GaP with 1×10¹³ cm⁻³ Be at +0.6% strain was studied in VASP (r2SCAN), where its binding energy equals 44.9 meV and its rms radius equals 2.48 nm.
B3 silver monobromide was studied in DFT-r2SCAN, where its density equals 5.130 g/cm³, its mean distance to the nearest neighbour equals 2.703 Å, its lattice constant a equals 6.241 Å and its mean distance from the Ag site to its 4 nearest neighbours equals 2.703 Å. As measured, AgBr (rock-salt, Fm-3m) has a density of 6.473 g/cm³.
Within DFT-r2SCAN, Tm2LiAsS2 (space group P-3m1) is found to have a mean surface energy of the equilibrium shape of 0.53 J/m², a share of the equilibrium shape on its main form of face of 52 %, a flatness of the equilibrium shape of 1.94, an elongation of the equilibrium shape of 1, a sphericity of the equilibrium shape of 0.80 and a formation energy of a 5 nm particle of -1.900 eV per atom.
Within DFT-PBEsol, Al2InPAs2 (space group I-4m2) (+0.75% (001) biaxial strain) is found to have a lowest optical phonon at the zone centre (negative if imaginary) of 62.44 cm⁻¹, a mean lattice thermal conductivity at 300 K of 17.23 W/(m K), a lattice thermal conductivity across the c axis at 300 K of 20.48 W/(m K) and a mean lattice thermal conductivity at 300 K with a single isotope of each element of 17.25 W/(m K).
tungstia (WO3) (space group P6mm) was studied in r2SCAN+D4, where its density equals 6.37 g/cm³ and its energy above competing phases equals 27 meV/atom. In experiments on WO3 (P21/c), the density is 7.16 g/cm³.
Within DFT-r2SCAN, europous fluoride (EuF2) (space group Pnma) is found to have a density of 7.15 g/cm³, an energy above competing phases of 6 meV/atom and a cohesive energy of 5.40 eV/atom. Measurements on EuF2 (Fm-3m) find a density of 6.495 g/cm³ (293 K).
VClF2 (space group Cc) was studied in r2SCAN+U, where its shear modulus equals 33 GPa and its Young's modulus equals 78 GPa.
Within DFT-r2SCAN, Au3V8Li2H7 (space group I4mm) is found to have a net moment of 0.0 μB/atom.
Within DFT-r2SCAN, Tc2Y3Si3 (space group Cmcm) is found to have a volume of 20 Å³/atom.
Within r2SCAN with the coupling to phonons, NaPt2H6 (space group P4/mmm) is found to have a Sommerfeld coefficient γ in r2SCAN of 3.30 mJ/(mol K²).
Within r2SCAN+rVV10, Sn2Rb2O3 (space group R-3m) is found to have an energy of formation of -1.6 eV/atom.
In4SbN3 (space group P-43m) was studied in DFT-PBEsol, where its bulk modulus equals 93 GPa.